Simulation summary

GePd5Si (P4/mmm) by DFT-r2SCAN -> energy above hull 54 meV/atom, cohesive energy 4.67 eV/atom, states at Fermi level 0.15 per eV per atom, unenhanced Sommerfeld coefficient 2.45 mJ/(mol K²), density 10.04 g/cm³
B3C2Nb4 (Cmcm) by DFT-r2SCAN -> energy above hull 0.0 meV/atom, cohesive energy 7.38 eV/atom, states at Fermi level 0.18 per eV per atom, unenhanced Sommerfeld coefficient 3.87 mJ/(mol K²), density 7.42 g/cm³
Hf5TaSi4 (P4/m) by DFT-r2SCAN -> energy above hull 5 meV/atom, cohesive energy 6.68 eV/atom, states at Fermi level 0.52 per eV per atom, unenhanced Sommerfeld coefficient 12.2 mJ/(mol K²), density 11.25 g/cm³, formation energy with spin-orbit coupling -0.840 eV/atom
AsCZr3 (Cmcm) by DFT-r2SCAN -> energy above hull 0.0 meV/atom, cohesive energy 6.61 eV/atom, states at Fermi level 0.39 per eV per atom, unenhanced Sommerfeld coefficient 4.65 mJ/(mol K²), density 6.93 g/cm³
RhRuS4 (P21/c) by DFT-r2SCAN -> energy above hull 53 meV/atom, cohesive energy 4.51 eV/atom, states at Fermi level 0.32 per eV per atom, unenhanced Sommerfeld coefficient 4.56 mJ/(mol K²), density 6.03 g/cm³
Ag3Au8Pd (P-1) by DFT-r2SCAN -> energy above hull 3 meV/atom, cohesive energy 3.42 eV/atom, states at Fermi level 0.26 per eV per atom, unenhanced Sommerfeld coefficient 7.4 mJ/(mol K²), density 16.13 g/cm³, formation energy with spin-orbit coupling -0.077 eV/atom
N6Y5Zr (C2/m) by DFT-r2SCAN -> energy above hull 0.0 meV/atom, cohesive energy 6.56 eV/atom, states at Fermi level 0.13 per eV per atom, unenhanced Sommerfeld coefficient 3.6 mJ/(mol K²), density 6.09 g/cm³
NiAs-type TiSe (P63/mmc) by DFT-r2SCAN -> energy above hull 34 meV/atom, cohesive energy 4.85 eV/atom, states at Fermi level 0.57 per eV per atom, unenhanced Sommerfeld coefficient 2.66 mJ/(mol K²), density 5.83 g/cm³